{"compound": "β-Al1.25Ga0.75O3/β-AlGaO3 on β-Ga2O3(010)", "method": "a dielectric-dependent hybrid+SOC", "electron barrier from β-Al₁.₂₅Ga₀.₇₅O₃ into β-AlGaO₃ [eV]": -0.187, "computed energy gap of β-Al₁.₂₅Ga₀.₇₅O₃ [eV]": 6.367, "computed energy gap of β-AlGaO₃ [eV]": 6.116}
{"compound": "junction between InGaAs (93.75% In) and In₀.₃₁₂₅Al₀.₂₅Ga₀.₄₃₇₅As₀.₃₁₂₅Sb₀.₆₈₇₅ on a (001) In₀.₉₃₇₅Al₀.₀₆₂₅As substrate", "method": "HSE06+SOC", "electron barrier from In₀.₉₃₇₅Ga₀.₀₆₂₅As into In₀.₃₁₂₅Al₀.₂₅Ga₀.₄₃₇₅As₀.₃₁₂₅Sb₀.₆₈₇₅ [eV]": 0.825, "hole barrier from In₀.₉₃₇₅Ga₀.₀₆₂₅As into In₀.₃₁₂₅Al₀.₂₅Ga₀.₄₃₇₅As₀.₃₁₂₅Sb₀.₆₈₇₅ [eV]": -0.423, "computed energy gap of In₀.₉₃₇₅Ga₀.₀₆₂₅As [eV]": 0.315, "computed energy gap of In₀.₃₁₂₅Al₀.₂₅Ga₀.₄₃₇₅As₀.₃₁₂₅Sb₀.₆₈₇₅ [eV]": 0.717}
{"compound": "CdS0.3125Se0.6875/Hg0.6875Cd0.3125Se on CdS0.125Se0.875(001)", "method": "HSE06+SOC", "electron barrier from CdS₀.₃₁₂₅Se₀.₆₈₇₅ into Hg₀.₆₈₇₅Cd₀.₃₁₂₅Se [eV]": -0.870, "hole barrier from CdS₀.₃₁₂₅Se₀.₆₈₇₅ into Hg₀.₆₈₇₅Cd₀.₃₁₂₅Se [eV]": -0.477, "computed energy gap of CdS₀.₃₁₂₅Se₀.₆₈₇₅ [eV]": 1.525, "computed energy gap of Hg₀.₆₈₇₅Cd₀.₃₁₂₅Se [eV]": 0.177}
{"compound": "YInO3/LaInO3 on LaInO3(001)", "method": "a dielectric-dependent hybrid+SOC", "remark": "this method failed a lab check: barrier for electrons", "electron barrier from YInO₃ into LaInO₃ [eV]": 0.293}
{"compound": "GaSb/In0.6875Al0.3125As0.75Sb0.25 on In0.75Al0.25As(110)", "method": "HSE06+SOC", "electron barrier from GaSb into In₀.₆₈₇₅Al₀.₃₁₂₅As₀.₇₅Sb₀.₂₅ [eV]": -0.459, "hole barrier from GaSb into In₀.₆₈₇₅Al₀.₃₁₂₅As₀.₇₅Sb₀.₂₅ [eV]": 0.574, "computed energy gap of GaSb [eV]": 0.589, "computed energy gap of In₀.₆₈₇₅Al₀.₃₁₂₅As₀.₇₅Sb₀.₂₅ [eV]": 0.704}